NiSrSO6 (P312), +1% (0001) biaxial strain; LAK; calculated minimum direct band gap 1.766 eV